{"formula": "Cs2In2SiP4", "sg": "Ibam", "xc": "r2SCAN+rVV10", "magnetic moment [μB per formula unit]": 0.00}
{"formula": "AgPt3O6", "sg": "#65", "xc": "r²SCAN", "remark": "the magnetic order is undecided", "total moment μ_tot [μB per formula unit]": 0.6}
{"formula": "Cs3Bi", "sg": "Fm-3m", "xc": "r2SCAN+rVV10", "net magnetic moment [μB/formula unit]": 0.00}
{"formula": "Cs2RbCu2Br6", "sg": "C2/m", "xc": "r2SCAN+rVV10", "total moment μ_tot [μB per formula unit]": 1.00}
{"formula": "Co3NiCu10", "sg": "#5", "xc": "HISS", "remark": "another spin order may be lower", "total moment μ_tot [μB per formula unit]": 5.86}
{"formula": "RbTi2OSe2", "sg": "#123", "xc": "r²SCAN", "total magnetic moment per formula unit [μB]": 0.00}
{"formula": "Ni2Ru3Be4P", "sg": "#166", "xc": "r²SCAN", "net moment [μB/formula unit]": 0.00}
{"formula": "FeCo2AlC", "sg": "#123", "xc": "LDA", "magnetic moment [μB/formula unit]": 0.49}
{"formula": "ScAlV2O6", "sg": "#146", "xc": "HSE06", "magnetic moment per formula unit [μB]": 0.00}
{"formula": "L10 PdAu", "sg": "#123", "xc": "r²SCAN", "total spin moment [μB/formula unit]": 0.00}
{"formula": "IrCu", "sg": "#194", "xc": "r²SCAN", "net magnetic moment [μB/formula unit]": 0.00}
{"formula": "YCd3", "sg": "#63", "xc": "r²SCAN", "magnetic moment [μB per formula unit]": 0.00}
{"formula": "Ni2BiSbO8", "sg": "#44", "xc": "HISS", "remark": "another spin order may be lower", "total spin moment [μB per formula unit]": 2.00}
{"formula": "Zr3NiO", "sg": "#63", "xc": "r²SCAN", "total magnetic moment [μB/formula unit]": 0.00}
{"formula": "LaAl3Te6", "sg": "#14", "xc": "r2SCAN+rVV10", "net magnetic moment [μB per formula unit]": 0.00}
{"formula": "MoTcCl7", "sg": "#12", "xc": "r2SCAN+U", "magnetic moment [μB per formula unit]": 0.00}